Computed values

compound  symmetry  method  remark  result
PdNi$_2$Ge$_4$ (palladium nickel germanide)  R$\bar{3}$m, no. 166  HSE06  without LO-TO splitting  highest phonon wavenumber at q = 0 (without LO–TO splitting) 272 cm⁻¹
Li$_2$SiF$_6$  P$\bar{3}$1m, no. 162  r²SCAN  -  softest optical mode frequency at q = 0 (negative if unstable) 165.1 cm⁻¹; mean clamped-ion dielectric constant 2.000; zero-frequency electronic refractive index (directional average) 1.414; n$_e$ − n$_o$ 0.001
Ba23Sr6CuO30  P1  PBE0  the magnetic order is undecided  maximum local magnetic moment 0.66 μ_B
CsTlIn$_2$Cl$_4$ (cesium thallium indium chloride)  P2/m, no. 10  LMBJ  doubtful  electron band mass 0.54 m_e
V$_4$O$_5$(PO$_4$)$_2$  P1, no. 1  r2SCAN+U  -  energy above the ground-state hull 0.0 meV per atom; density 3.91 g/cc
PtSn2Ta2S10  P-3m1  r2SCAN+D3(BJ)  -  D(E) averaged from about 0.4 eV below to about 0.4 eV above E$_F$ 0.235 states/eV per atom
Bi$_2$(SO$_4$)$_3$  P2$_1$/c, no. 14  r²SCAN  -  conduction-band density-of-states effective mass 2.2 m_e; 300 K effective density of conduction-band states N$_C$ 8.1e+19 per cm³; ΔE to next CB 0.01 eV; hole effective mass 5.0 m_e; valence band DOS mass 4.6 m_e; effective density of states in the valence band at 300 K 2.5e+20 per cm³
CaSnTeO6  P312  r²SCAN  -  elastic constant C$_{11}$ 253 GPa; elastic constant C$_{12}$ 118 GPa; elastic constant C$_{13}$ 56.0 GPa; elastic constant C$_{33}$ 112 GPa; elastic constant C$_{44}$ 46.0 GPa; elastic constant C$_{15}$ -10.3 GPa
La$_3$BiNSe  P2$_1$/m, no. 11  HSE06  -  calculated E$_g$^SOC 0.00 eV
CaS$_2$ (calcium sulfide)  I4/mcm, no. 140  r²SCAN  -  m* of holes parallel to the (001) plane 0.35 m_e; hole effective mass along the c axis 1.9 m_e
Ca2MgPd4Sb3  P-4m2  r²SCAN  -  rigidity modulus 18.4 GPa; E 51.5 GPa; Poisson's ratio 0.40; density 6.82 g/cc; bulk modulus B 81.0 GPa; universal anisotropy factor A$_U$ 0.74
ScPtGa$_4$ intermetallic  Cmcm, no. 63  r²SCAN  -  principal EFG component V$_{zz}$ at the Sc site 3.43 ×10²¹ V/m²; electric field gradient asymmetry η at the scandium nucleus 0.64; absolute value of eQV_zz/h at the scandium nucleus 18.3 MHz; highest NQR transition frequency for Sc 3.74 MHz